Calculated properties

Y16MnGa15O48 in P-1 / r2SCANh / cell volume V (Z = 1): 872.8 Å³ / volume per atom: 10.91 Å³
Cd5Y in Cmmm / DFT (PBEsol) / cell volume V (12 atoms): 263.7 Å³ / volume per atom: 21.97 Å³
V3MoC4 in P63/mmc / r2SCAN meta-GGA / cell volume V: 149.8 Å³ / number of formula units Z: 2 / volume per atom: 9.360 Å³
ZnCd2Ge3As6 in C2 / r2SCAN meta-GGA / cell volume V (24 atoms): 586.0 Å³
Sr2Rh2Ni in Immm / PET-OMat-S (machine-learned potential) / cell volume V (Z = 2): 220.2 Å³
SiGa in P63mc / r2SCAN meta-GGA / cell volume V: 84.80 Å³ / number of atoms in the cell: 4 / volume per atom: 21.20 Å³
SiMnSe4 in C2/m / r2SCAN+rVV10 / cell volume V: 257.2 Å³ / number of atoms in the cell: 12
anatase-type zirconia in I41/amd / DFT (PBEsol) / cell volume V: 169.1 Å³ / number of atoms in the cell: 12
SrInAlO4 in Pnma / r2SCAN meta-GGA / cell volume V: 371.0 Å³ / number of atoms in the cell: 28 / volume per atom: 13.25 Å³
CaPtH6 in R-3m / r2SCAN meta-GGA / cell volume V (hexagonal axes): 223.2 Å³ / number of atoms in the cell: 24
NaLiNb2O6 in R3 / PET-OMAD-S (machine-learned potential) / cell volume V (hexagonal axes, 30 atoms): 341.8 Å³
ScTaS4 in P2/m / vdW-DF3-opt2 / cell volume V (Z = 1): 123.4 Å³
WMoNiAl in F-43m / SOGGA11 / cell volume V: 233.4 Å³ / number of atoms in the cell: 16
NaMgIrH6 in F-43m / DFT (PBEsol) / cell volume V (Z = 4): 312.9 Å³
tetragonal tungsten bronze K3Li2Nb5O15 in P4/mbm / HSE06 hybrid DFT / cell volume V: 630.9 Å³ / number of formula units Z: 2 / volume per atom: 12.62 Å³
CuZn2AlTe4 in I-42m / r2SCAN meta-GGA / cell volume V (Z = 2): 447.6 Å³
Cr2PtB2 in Immm / MACE-MPA-0 (machine-learned potential) (remark: not the ground state) / cell volume V (10 atoms): 102.2 Å³ / volume per atom: 10.22 Å³
orthorhombic strontium hydride / PET-OMAD-S (machine-learned potential) / cell volume V: 171.0 Å³ / number of formula units Z: 4 / volume per atom: 14.25 Å³
NaSnF3 in P63mc / HSE06+D3 / cell volume V: 174.2 Å³ / number of atoms in the cell: 10 / volume per atom: 17.42 Å³
TiVOsSi in F-43m / DFT (PBE) / cell volume V (Z = 4): 223.2 Å³
SiN in Pnnm / MACE-MPA-0 (machine-learned potential) / cell volume V: 99.36 Å³ / number of atoms in the cell: 8
alpha-quartz GeO2 in P3221 / DFT (PBE) / cell volume V (9 atoms): 129.3 Å³
Ag2NiV3O10 in Pm / PBE+U / cell volume V: 223.7 Å³ / number of atoms in the cell: 16
rhombohedral perovskite lanthanum chromite / MACE-MPA-0 (machine-learned potential) (remark: not the ground state) / cell volume V (hexagonal axes): 368.5 Å³ / number of formula units Z: 6 / volume per atom: 12.28 Å³